DFT results

DFT (r2SCAN) predicts that Y₅Sc₄Ir₄ [I4/m] has a ρλ along the worst axis of 27.6 ×10⁻¹⁶ Ω m².
DFT (r2SCAN) gives Sc5TeSe4 [Immm] a ρλ along the worst axis of 14.6 ×10⁻¹⁶ Ω m².
DFT (r2SCAN) gives Ba₈IrAu₂ [C2/m] a ρλ along the worst axis of 57.9 ×10⁻¹⁶ Ω m².
DFT (r2SCAN) gives La₃Ag₂Au [Cmmm] a ρλ along the worst axis of 15.3 ×10⁻¹⁶ Ω m².
DFT (r2SCAN) predicts that YHf [P-6m2] has a ρλ along the worst axis of 14.1 ×10⁻¹⁶ Ω m².
DFT (r2SCAN) predicts that Cr₅Rh [Cmmm] has a ρλ along the worst axis of 19.7 ×10⁻¹⁶ Ω m² and a transport spin polarization Pt of 31 %.
r²SCAN+rVV10 predicts that Y₆Bi₅Te [C2/m] has a ρλ along the worst axis of 42.5 ×10⁻¹⁶ Ω m².
DFT (r2SCAN) gives ScRh₄ZnIn₂ [P4/mmm] a ρλ along the worst axis of 28.3 ×10⁻¹⁶ Ω m².
DFT (r2SCAN) gives DyPtIn [P6̄2m] a ρλ along the worst axis of 23.7 ×10⁻¹⁶ Ω m².
DFT (r2SCAN) predicts that double perovskite Sr₂MgOsO₆ has a ρλ along the worst axis of 31.8 ×10⁻¹⁶ Ω m² and a transport spin polarization Pt of 100 %.
DFT (r2SCAN) gives La₂TiRh₄Sb₃ [P4̄m2] a ρλ along the worst axis of 39.7 ×10⁻¹⁶ Ω m² and a transport spin polarization Pt of 6 %.
DFT (r2SCAN) predicts that Y₂CP [P1] has a ρλ along the worst axis of 297 ×10⁻¹⁶ Ω m².
DFT (r2SCAN) predicts that Ca2Ni2Zn [C2/c] has a ρλ along the worst axis of 26.0 ×10⁻¹⁶ Ω m².
DFT (r2SCAN) gives Y3RuGe2 [Pnma] a ρλ along the worst axis of 116 ×10⁻¹⁶ Ω m².
DFT (r2SCAN) predicts that Au₆Ga₂Al [P6̄2m] has a ρλ along the worst axis of 12.4 ×10⁻¹⁶ Ω m².
DFT (r2SCAN) gives La₂PdAl₆Si₄ [R3̄m] a ρλ along the worst axis of 74.1 ×10⁻¹⁶ Ω m².
DFT (r2SCAN) gives Pt₂Sn [Pnma] a ρλ along the worst axis of 19.6 ×10⁻¹⁶ Ω m².
DFT (r2SCAN) gives NdPdAs [P6₃/mmc] a ρλ along the worst axis of 111 ×10⁻¹⁶ Ω m².
DFT (r2SCAN) gives Y₂IrGa [P2₁/m] a ρλ along the worst axis of 28.2 ×10⁻¹⁶ Ω m².
DFT (r2SCAN) predicts that Ta₃Fe [P4/mmm] has a ρλ along the worst axis of 28.9 ×10⁻¹⁶ Ω m².
DFT (r2SCAN) gives ScCu8Ga3 [P3m1] a ρλ along the worst axis of 22.3 ×10⁻¹⁶ Ω m².
DFT (r2SCAN) predicts that kappa-Zr₉Mo₄P has a ρλ along the worst axis of 43.6 ×10⁻¹⁶ Ω m².
r²SCAN+rVV10 gives PtAlTe₄ [C2/m] a ρλ along the worst axis of 37.2 ×10⁻¹⁶ Ω m².
DFT (r2SCAN) gives Y₂Rh₃PtGa₄ [P4̄m2] a ρλ along the worst axis of 24.7 ×10⁻¹⁶ Ω m².